formula  space group  theory  result
La4FeAl  P-1  r²SCAN  partial DOS of La 5d states at EF per eV and La atom 0.76; partial DOS of La 4f states at EF per eV and La atom 0.095; partial DOS of Fe 3d states at EF per eV and Fe atom 0.64; partial DOS of Al 3p states at EF per eV and Al atom 0.43
Hf3Zr3FeAl2  P-62m  r²SCAN  partial DOS of Hf 5d states at EF per eV and Hf atom 0.90; partial DOS of Zr 4d states at EF per eV and Zr atom 1.16; partial DOS of Fe 3d states at EF per eV and Fe atom 0.70; partial DOS of Al 3p states at EF per eV and Al atom 0.34
Sr2MgPtO6  Fm-3m  r²SCAN  partial DOS of Sr 4d states at EF per eV and Sr atom 0.063; partial DOS of Pt 5d states at EF per eV and Pt atom 1.03; partial DOS of O 2p states at EF per eV and O atom 0.33
TiWMoMn  F-43m  r²SCAN  partial DOS of Ti 3d states at EF per eV and Ti atom 0.48; partial DOS of W 5d states at EF per eV and W atom 0.23; partial DOS of Mo 4d states at EF per eV and Mo atom 0.34; partial DOS of Mn 3d states at EF per eV and Mn atom 0.69
Ba3Mg3Ag2  Pnma  r²SCAN  partial DOS of Ba 5d states at EF per eV and Ba atom 0.96; partial DOS of Ag 4d states at EF per eV and Ag atom 0.024
BaCaAg17  R3m  r²SCAN  partial DOS of Ba 5d states at EF per eV and Ba atom 0.46; partial DOS of Ca 3d states at EF per eV and Ca atom 0.29; partial DOS of Ag 4d states at EF per eV and Ag atom 0.031
LaYMg3  Imma  r²SCAN  partial DOS of La 5d states at EF per eV and La atom 1.21; partial DOS of La 4f states at EF per eV and La atom 0.11; partial DOS of Y 4d states at EF per eV and Y atom 1.13
Y3Zn3Si2  Cmcm  r²SCAN  partial DOS of Y 4d states at EF per eV and Y atom 0.89; partial DOS of Zn 3d states at EF per eV and Zn atom 0.014; partial DOS of Si 3p states at EF per eV and Si atom 0.12
Nb3Si  I-4  r²SCAN  partial DOS of Nb 4d states at EF per eV and Nb atom 0.78; partial DOS of Si 3p states at EF per eV and Si atom 0.12
Mg2Ge  Pnma  r²SCAN  partial DOS of Ge 4s states at EF per eV and Ge atom 0.002; partial DOS of Ge 4p states at EF per eV and Ge atom 0.24
Sr3Pt3Zn8  Immm  r²SCAN  partial DOS of Sr 4d states at EF per eV and Sr atom 0.53; partial DOS of Pt 5d states at EF per eV and Pt atom 0.19; partial DOS of Zn 3d states at EF per eV and Zn atom 0.008
Ho2NiSn6  Cmmm  r²SCAN  partial DOS of Ho 5d states at EF per eV and Ho atom 0.45; partial DOS of Ni 3d states at EF per eV and Ni atom 0.25; partial DOS of Sn 5s states at EF per eV and Sn atom 0.030; partial DOS of Sn 5p states at EF per eV and Sn atom 0.23
Zr4FePt  I422  r²SCAN  partial DOS of Zr 4d states at EF per eV and Zr atom 1.04; partial DOS of Fe 3d states at EF per eV and Fe atom 0.71; partial DOS of Pt 5d states at EF per eV and Pt atom 0.15
Ga3Al  I4/mmm  r²SCAN  partial DOS of Ga 4s states at EF per eV and Ga atom 0.11; partial DOS of Ga 4p states at EF per eV and Ga atom 0.23; partial DOS of Al 3p states at EF per eV and Al atom 0.21
Sr2PtGa2  C2/m  r²SCAN  partial DOS of Sr 4d states at EF per eV and Sr atom 0.43; partial DOS of Pt 5d states at EF per eV and Pt atom 0.27; partial DOS of Ga 4s states at EF per eV and Ga atom 0.037; partial DOS of Ga 4p states at EF per eV and Ga atom 0.84
YIn2  I41/amd  r²SCAN  partial DOS of Y 4d states at EF per eV and Y atom 0.90; partial DOS of In 5s states at EF per eV and In atom 0.044; partial DOS of In 5p states at EF per eV and In atom 0.34
SrAu12  I4/mmm  r²SCAN  partial DOS of Sr 4d states at EF per eV and Sr atom 0.26; partial DOS of Au 5d states at EF per eV and Au atom 0.068
Zr4AgAu3  P4mm  r²SCAN  partial DOS of Zr 4d states at EF per eV and Zr atom 0.66; partial DOS of Ag 4d states at EF per eV and Ag atom 0.033; partial DOS of Au 5d states at EF per eV and Au atom 0.046
Ba2Pt6SiP  R-3m  r²SCAN  partial DOS of Ba 5d states at EF per eV and Ba atom 0.29; partial DOS of Pt 5d states at EF per eV and Pt atom 0.26; partial DOS of Si 3p states at EF per eV and Si atom 0.40; partial DOS of P 3p states at EF per eV and P atom 0.14
Sr2CuOsO6  I4/m  r2SCAN+U  partial DOS of Sr 4d states at EF per eV and Sr atom 0.064; partial DOS of Cu 3d states at EF per eV and Cu atom 0.11; partial DOS of Os 5d states at EF per eV and Os atom 1.82; partial DOS of O 2p states at EF per eV and O atom 0.34
SrSnSi  C2/m  r²SCAN  partial DOS of Sr 4d states at EF per eV and Sr atom 0.10; partial DOS of Sn 5s states at EF per eV and Sn atom 0.035; partial DOS of Sn 5p states at EF per eV and Sn atom 0.092; partial DOS of Si 3p states at EF per eV and Si atom 0.065
Rb2U2VSe6  C2/m  r2SCAN+rVV10  partial DOS of U 6d states at EF per eV and U atom 0.070; partial DOS of U 5f states at EF per eV and U atom 0.75; partial DOS of V 3d states at EF per eV and V atom 0.14; partial DOS of Se 4p states at EF per eV and Se atom 0.042
Ca2Ni2Zn  Immm  r²SCAN  partial DOS of Ca 3d states at EF per eV and Ca atom 0.33; partial DOS of Ni 3d states at EF per eV and Ni atom 0.43; partial DOS of Zn 3d states at EF per eV and Zn atom 0.012
Rh2ZnIn  P4/mmm  r²SCAN  partial DOS of Rh 4d states at EF per eV and Rh atom 0.49; partial DOS of Zn 3d states at EF per eV and Zn atom 0.011; partial DOS of In 5s states at EF per eV and In atom 0.024; partial DOS of In 5p states at EF per eV and In atom 0.13